Calculated properties

Within WC, tetragonal Fe<sub>3</sub>Pd<sub>2</sub> in P4/mmm is found to have an average DOS within approximately ±0.4 eV of the Fermi level of 0.814 states/eV per atom, a spin polarization near the Fermi level of -59.79 % and a maximum site-projected spin moment of 3.036 μB. Within optB88-vdW, an arsenic substitutional on phosphorus (As<sub>P</sub>) in hexagonal SrPdP in P6<sub>3</sub>/mmc (sublattice concentration 1/8) (remark: doubtful) is found to have an average DOS within approximately ±0.4 eV of the Fermi level of 0.547 states/eV per atom. Within optB88-vdW, Sc3PtZn3Si2 in P31m is found to have an average DOS within approximately ±0.4 eV of the Fermi level of 0.417 states/eV per atom. An iron substitutional on nickel (Fe<sub>Ni</sub>) (next to 8 Al and 6 Ni) in tetragonal RuNi<sub>3</sub>Al<sub>4</sub> in P4/mmm (sublattice concentration 1/12) was studied in HSE06, where its average DOS within approximately ±0.4 eV of the Fermi level equals 0.259 states/eV per atom, its spin polarization near the Fermi level equals -2.20 %, its total magnetization of the cell equals 0.271 μB and its maximum site-projected spin moment equals 1.860 μB. Within mBEEF, V3C2 in R-3c is found to have an average DOS within approximately ±0.4 eV of the Fermi level of 0.549 states/eV per atom. monoclinic Ni<sub>3</sub>WB<sub>4</sub> in Cm was studied in r2SCAN, where its average DOS within approximately ±0.4 eV of the Fermi level equals 0.397 states/eV per atom, its maximum phonon frequency at Γ (simulation cell) equals 776.1 cm-1 and its mixing energy relative to WB and NiB in the Cmcm structure equals 98.81 meV atom⁻¹. CrFe4Ta in P-3m1, no. 164 (on the lattice of TaMoFe4) was studied in r2SCAN, where its average DOS within approximately ±0.4 eV of the Fermi level equals 0.901 states/eV per atom, its spin polarization near the Fermi level equals 24.29 % and its maximum site-projected spin moment equals 2.535 μB. Mg3RhAg2 in P-3m1 was studied in TM, where its average DOS within approximately ±0.4 eV of the Fermi level equals 0.331 states/eV per atom. Within SOGGA11, Cl substituting for S in Y2SiS in I41/amd (25% Cl) is found to have an average DOS within approximately ±0.4 eV of the Fermi level of 0.200 states/eV per atom. Within HSE06, a neutral missing rhodium atom (v<sub>Rh</sub>) in monoclinic RhSn<sub>4</sub> in C2/m (cell size N<sub>atoms</sub> = 30) is found to have an average DOS within approximately ±0.4 eV of the Fermi level of 0.356 states/eV per atom. TiAg in P-6m2 (3 + 3 superlattice) was studied in rMS-RPBEl, where its average DOS within approximately ±0.4 eV of the Fermi level equals 0.851 states/eV per atom. Within r2SCAN, neutral interstitial boron (B<sub>i</sub>) in triclinic Pt<sub>5</sub>B<sub>2</sub> in P-1 (cell size N<sub>atoms</sub> = 28) is found to have an average DOS within approximately ±0.4 eV of the Fermi level of 0.322 states/eV per atom. Within r2SCAN, a neutral missing magnesium atom (v<sub>Mg</sub>) (next to 12 Cu, 1 In and 3 Mg) in monoclinic Mg<sub>3</sub>Cu<sub>8</sub>In in Cm (cell size N<sub>atoms</sub> = 36) is found to have an average DOS within approximately ±0.4 eV of the Fermi level of 0.364 states/eV per atom. Ni5PtCu4Ga2 in C2/m was studied in BEEF-vdW, where its average DOS within approximately ±0.4 eV of the Fermi level equals 0.735 states/eV per atom and its mixing energy relative to Ni<sub>3</sub>Cu<sub>2</sub>Ga and Pt<sub>3</sub>Cu<sub>2</sub>Ga in the Cmmm structure equals 17.72 meV atom⁻¹. Within r2SCAN+D3(BJ)-ATM, trigonal Ti<sub>5</sub>HfCN<sub>5</sub> in P3m1 is found to have an average DOS within approximately ±0.4 eV of the Fermi level of 0.357 states/eV per atom. triclinic In<sub>6</sub>N<sub>2</sub>P<sub>2</sub>SbAs in P1 was studied in r2SCAN-L, where its average DOS within approximately ±0.4 eV of the Fermi level equals 0.068 states/eV per atom. A tin substitutional on gallium (Sn<sub>Ga</sub>) in tetragonal NbRhCoGa in I-4m2 (Sn doping level: 12.5%) was studied in HSE06, where its average DOS within approximately ±0.4 eV of the Fermi level equals 0.376 states/eV per atom. Within r2SCAN+rVV10, a bromine substitutional on sulfur (Br<sub>S</sub>) in tetragonal zirconium monosulfide in P4/nmm (sublattice concentration 1/16) is found to have an average DOS within approximately ±0.4 eV of the Fermi level of 0.546 states/eV per atom. Mo substituting for Zn in Ti2ZnN in P63/mmc (1 in 8) was studied in r2SCAN, where its average DOS within approximately ±0.4 eV of the Fermi level equals 0.590 states/eV per atom. trigonal Sr<sub>3</sub>Ca<sub>3</sub>Sn<sub>2</sub>O in P3m1 (superlattice with 1/1 periodicity) was studied in optB86b-vdW (remark: doubtful: the average over energy may be far from the value at the Fermi level itself, and can even change the other way), where its average DOS within approximately ±0.4 eV of the Fermi level equals 0.294 states/eV per atom. A tin substitutional on vanadium (Sn<sub>V</sub>) in paramontroseite vanadium dioxide (sublattice concentration 1/8) was studied in HSE06 (remark: doubtful: the cell isn't fully relaxed), where its average DOS within approximately ±0.4 eV of the Fermi level equals 0.000 states/eV per atom, its total magnetization of the cell equals 7 μB and its maximum site-projected spin moment equals 0.881 μB. Within PBEsol, tetragonal PbZr<sub>3</sub> in I4/mmm is found to have an average DOS within approximately ±0.4 eV of the Fermi level of 1.136 states/eV per atom. Within BEEF-vdW, Ta2CoAl3 in R-3m is found to have an average DOS within approximately ±0.4 eV of the Fermi level of 0.797 states/eV per atom. Within PBEsol, tetragonal V<sub>2</sub>CuPd<sub>5</sub> in I4/mmm is found to have an average DOS within approximately ±0.4 eV of the Fermi level of 0.888 states/eV per atom, an isotropic shear modulus μ (Hill approximation) of 74.68 GPa, a Hill Young's modulus E<sub>H</sub> of 199.4 GPa, a maximum phonon frequency at Γ (simulation cell) of 280.2 cm-1, a mixing energy relative to VCu<sub>3</sub> and VPd<sub>3</sub> in the P4/mmm structure of -39.01 meV atom⁻¹ and a Poisson's ratio (Hill) of 0.335.